First-principles data

When Ca3Ga4Si2 (C2/m) is calculated with r²SCAN, the λ at the reflectance dip is 740 nm and the R at the reflectance dip is 46 %. When CaHf27Zr26N54 (P-1) is calculated with r²SCAN, the formation energy per atom is -1.92 eV/atom. We ran r2SCAN+rVV10 on 34.2Ga2O3·38.9SiO2·26.8WO3 glass (remark: a learned potential made the glass) and found that its c_v (harmonic, 100 K) is 0.194 J/(g K), its c_v (harmonic, 150 K) is 0.283 J/(g K), its c_v (harmonic, 200 K) is 0.353 J/(g K), its c_v (harmonic, 250 K) is 0.408 J/(g K), its c_v (harmonic, 300 K) is 0.452 J/(g K) and its c_v (harmonic, 400 K) is 0.515 J/(g K). We ran r2SCAN+rVV10 with HSE06 band edges on the Cs2PtCl6(100)/Ca2ZnN2(001) heterojunction and found that its valence band offset ΔE_v (positive if lower in Ca2ZnN2) is -2.12 eV and its conduction band offset ΔE_c (positive if lower in Ca2ZnN2) is -0.57 eV. We ran r²SCAN on CaPtAs2 (P2/m) and found that its formation energy per atom is -0.90 eV/atom. We ran r²SCAN on the (102) CdSiN2 surface (I-42d) (N termination above Cd2Si2N2) and found that its surface energy γ is 2.03 J m⁻². When interfacial S occupying the Si site in the C54-TiSi2(010)/Si(001) contact (incorporated dose: 1.35x10^14 at/cm2) is calculated with HSE06 (remark: the contact is strongly strained; an idealized interface; the same calculation in r2SCAN failed its lab check), the E(Si site, interior of Si) − E(main interface site) is 2.77 eV, the dopant energy on the Si lattice site in the third Si atomic layer from the interface, relative to the primary interface site is 0.45 eV, the relative energy when substituting for Si in the first Si atomic layer (main interface site = 0) is 0.00 eV, the energy change on moving the impurity from the main interface site to a substitutional Si site in the second atomic plane of C54-TiSi2 is 0.09 eV and the relative energy of a dopant substituting for Si in bulk C54 TiSi2 (main interface site = 0) is 0.90 eV. We ran r2SCAN+rVV10 shifted to the HSE06 gap on HfZrS6 (Pm) and found that its long-wavelength limit of the optical refractive index n_∞ is 2.71, its high-frequency relative permittivity is 7.34, its index of refraction n for 589 nm light is 2.96, its long-wavelength birefringence is 0.243, its Δn(589 nm) is 0.369 and its energy at which direct absorption first reaches 1 per micrometre is 2.31 eV.